Computed values

rhombohedral LaYAs₂ in R3̄m; r2SCAN+rVV10; shear modulus G 50.0 GPa; Young modulus 123 GPa; transverse contraction ratio 0.23; mass density 5.83 g/cm3; bulk modulus B 77.1 GPa; elastic anisotropy (universal index) 0.67
trigonal Al₅InSb₂As₄ in P3m1; PET-OMat-S+D3(BJ) (machine-learned potential) (remark: without LO-TO splitting); highest optical phonon frequency at Γ 372 cm⁻¹
monoclinic Pd₂InSi in P2₁/c; r²SCAN; electronic density of states at the Fermi level N(E_F) 0.23 per eV per atom
α-AuSe in C2/m, electrons; HSE06 + spin-orbit coupling; peak relaxation-time-normalized power factor at room temperature 5.3 ×10¹⁰ W/(m K² s); peak relaxation-time-normalized power factor at 600 K 16 ×10¹⁰ W/(m K² s); peak relaxation-time-normalized power factor at 900 K 28 ×10¹⁰ W/(m K² s)